{"formula": "Ca3Sn2Zn4", "sg": "C2/m, monoclinic", "xc": "r²SCAN", "occupation n_3d per Zn atom": 10, "barycentre of the filled part of the Zn 3d band referenced to the Fermi energy [eV]": -7.55, "occupation n_5s per Sn atom": 1.7, "barycentre of the filled part of the Sn 5s band referenced to the Fermi energy [eV]": -7.58, "occupation n_5p per Sn atom": 4.3, "barycentre of the filled part of the Sn 5p band referenced to the Fermi energy [eV]": -2.24}
{"formula": "LiMg3Pb2(111) surface", "sg": "Pn-3m, cubic", "xc": "r²SCAN", "WF [eV]": 4.01}
{"formula": "c-boron phosphide", "xc": "G0W0 with the Wannier-Mott model (from r2SCAN)", "remark": "with the binding by the Wannier-Mott model", "lowest zero-momentum exciton energy E_X (G0W0/BSE) [eV]": 4.49}
{"formula": "Cd3InAlS6", "sg": "R3m", "case": "on the lattice of Zn3InAlS6", "xc": "B1WC", "calculated band gap [eV]": 0.94}
{"formula": "MnS6V3", "sg": "P6322, hexagonal", "xc": "HSE06", "calculated minimum vertical gap between the valence and conduction bands [eV]": 0.84}
{"formula": "BeCl6Mg2", "sg": "C2/c, monoclinic", "xc": "r2SCAN+rVV10", "EFG V_zz (Mg) [×10²¹ V/m²]": 1.47, "EFG asymmetry parameter η at the Mg site": 0.47, "modulus of the magnesium nuclear quadrupole coupling e²Qq/h [MHz]": 7.09, "frequency of the uppermost Mg NQR line [MHz]": 2.04, "EFG V_zz (Be) [×10²¹ V/m²]": -0.056, "EFG asymmetry parameter η at the Be site": 0.37}
{"formula": "Au3NbSeTe3", "sg": "R3m, rhombohedral", "xc": "r²SCAN", "bulk modulus [GPa]": 32}
{"formula": "rock-salt strontium telluride", "sg": "Fm-3m, cubic", "xc": "r²SCAN", "V/N [Å3/atom]": 37.7}
{"formula": "Ra3Y2O5Cl2", "sg": "I4/mmm", "xc": "r²SCAN", "Bader volume averaged over Ra sites [Å³]": 28.4, "Bader volume averaged over Y sites [Å³]": 12.6, "Bader volume averaged over O sites [Å³]": 16.2, "Bader volume averaged over Cl sites [Å³]": 31.8}
{"formula": "Pd2ScSi2", "sg": "Cmc21, orthorhombic", "xc": "r²SCAN", "plasma frequency [eV]": 3.51, "root mean square (RMS) electron velocity on the Fermi surface [×10⁵ m/s]": 4.04, "product of electrical resistivity ρ and carrier mean free path λ [×10⁻¹⁶ Ω m²]": 17.2, "min. plasma freq. [eV]": 3.14, "highest plasma frequency ω_p in any direction [eV]": 4.14, "resistivity scaling figure of merit ρλ for the best axis [×10⁻¹⁶ Ω m²]": 12.8}
{"formula": "a-O0.6364La0.1818Si0.1818", "case": "interstitial aluminum atom, mean of the individual site values", "xc": "HSE06", "remark": "this method missed its lab check; a learned potential made the glass", "vertical transition level (+2 → +3) relative to the valence band maximum [eV]": 1.96, "vertical charge transition level below the CBM, charge +2 to +3 [eV]": 3.93, "vertical transition level (+1 → +2) relative to the valence band maximum [eV]": 0.80, "vertical charge transition level below the CBM, charge +1 to +2 [eV]": 5.03}
{"formula": "AlCoY3", "sg": "C2/m, monoclinic", "xc": "r²SCAN", "formation energy [eV per atom]": -0.17}
{"formula": "BiMoO4F", "sg": "C2/m", "xc": "r2SCAN shifted to the HSE06 gap", "long-wavelength index of refraction": 1.97, "ε_∞": 3.89, "refractive index at 589 nm": 2.03, "optical anisotropy Δn in the long-wavelength limit": 0.008, "double refraction for 589 nm light": 0.011, "constringence": 25}
{"formula": "NiRuCuGe", "sg": "F-43m", "xc": "r²SCAN", "bulk modulus [GPa]": 219}
{"formula": "BaIO6Tl", "sg": "P-31c, trigonal", "xc": "r²SCAN", "EFG V_zz (Tl) [×10²¹ V/m²]": 17.9, "EFG asymmetry parameter η at the Tl site": 0.00, "EFG V_zz (Ba) [×10²¹ V/m²]": -7.08, "EFG asymmetry parameter η at the Ba site": 0.00, "modulus of the barium nuclear quadrupole coupling e²Qq/h [MHz]": 40.4, "frequency of the uppermost Ba NQR line [MHz]": 20.2}
{"formula": "AsCd3Cl3", "sg": "Pm, monoclinic", "xc": "vdW-DF3-opt2", "formation energy [eV per atom]": -0.77}
{"formula": "C12H14CuO7P2", "sg": "C2/c, monoclinic", "xc": "r2SCAN+rVV10", "occupation n_3p per P atom": 1.3, "centroid of the occupied P 3p PDOS (E_VBM = 0) [eV]": -6.20, "occupation n_2p per O atom": 5.0, "centroid of the occupied O 2p PDOS (E_VBM = 0) [eV]": -4.18}
{"formula": "Ag3Ni2O6Pt(010) surface", "sg": "C2/m, monoclinic", "case": "13.5-Å-thick slab", "xc": "PBEsol+DMFT", "max. long-lived d moment (PM state) [μ_B]": 1.833, "instantaneous d-shell moment (maximum over sites) [μ_B]": 1.888}
{"formula": "C2/m MgV2O6 (001) grown on P3121 Te (10-10)", "xc": "r2SCAN+rVV10", "work of separation [J m⁻²]": 0.27, "smallest cross-interface atomic separation [angstrom]": 3.19, "interfacial dipole [eV]": 0.08}
{"formula": "trigonal LN", "case": "under biaxial strain of +1% in the (11-20) plane", "xc": "r²SCAN", "frequency of the lowest Γ-point optical mode (negative values denote imaginary frequencies) [1/cm]": 153.0}
{"formula": "BaBe2Cs2F8", "sg": "R-3m, rhombohedral", "xc": "r2SCAN+SOC", "band gap E_g including spin-orbit coupling (r2SCAN) [eV]": 8.17}
{"formula": "WZn7", "sg": "Fm-3m, cubic", "xc": "rMS-RPBEl", "calculated band gap [eV]": 0.00}
{"formula": "ZrAl2Si", "sg": "I4/mmm", "xc": "PET-OMAD-S (machine-learned potential)", "bulk modulus [GPa]": 108}
{"formula": "La3NOTe2", "sg": "Pnma, orthorhombic", "xc": "r2SCAN+SOC", "band gap E_g including spin-orbit coupling (r2SCAN) [eV]": 1.56}